Calculated properties

Compound	Space group	Case	Functional	Remark	Result
In3AgP2Te2	P-4m2	at T = 300 K	r²SCAN+rVV10	-	κ_L 1.9 W/mK; isotopically pure κ_ph 2.0 W/mK; lattice thermal conductivity of a polycrystal with 100 nm grains 1.5 W/mK; lattice contribution to the thermal diffusivity 1.5 mm²/s; isochoric heat capacity per unit volume 1.34 MJ/(m³ K); heat-capacity-weighted anharmonic linewidth-to-frequency ratio in percent 3.6
ordered Mg0.75Cd0.25Te	P-43m	Nd-on-Cd substitution	r²SCAN+rVV10 with HSE06 band edges	further charges may be stable	no-phonon line energy for hole trapping by the defect in charge state 0 2.49 eV; E_rel (h⁺ capture at q = 0) 0.20 eV; mean phonon energy E_ph for capture of a hole by the 0 charge state 28 meV; lower-bound Huang-Rhys factor for capture of a hole by the defect with charge 0 7.2; classical barrier for nonradiative hole capture in charge state 0 6.53 eV; emission peak energy for radiative hole capture in charge state 0 2.29 eV
C4H14F6N2O6P2U2	P21/c	-	r²SCAN+rVV10	-	elastic tensor component C11 97.4 GPa; elastic tensor component C12 37.7 GPa; elastic tensor component C13 39.4 GPa; elastic tensor component C22 69.4 GPa; elastic tensor component C23 23.0 GPa; elastic tensor component C33 63.1 GPa
Ra3TeSe2	P-3m1	-	r²SCAN+rVV10	-	average volume per atom 41.8 A^3/atom
BiInMg	Pnma	-	r²SCAN+rVV10	-	In 5s contribution to N(E_F) in states per eV per In atom 0.060; In 5p contribution to N(E_F) in states per eV per In atom 0.25; Bi 6s contribution to N(E_F) in states per eV per Bi atom 0.054; Bi 6p contribution to N(E_F) in states per eV per Bi atom 0.11
Rh3Pa3Sb4	I-43d	Sn-on-Sb substitution	r²SCAN with HSE06 band edges	-	acceptor ionization energy (0/-) 0.01 eV; trap depth E_c − E_t (0/-) 0.90 eV
HfZrRh6	P4/mmm	-	DFT-HSE06	-	density of states within about 0.2 eV of the Fermi energy 0.549 states/eV per atom
Y2Te3	Fddd	-	r²SCAN+rVV10	-	average volume per atom 34.6 A^3/atom